sX-LDA predicts that Ag3TeS3F in R3m has a cell volume V (hexagonal axes) of 562.0 Å³, a number of formula units Z of 3 and a volume per atom of 23.42 Å³.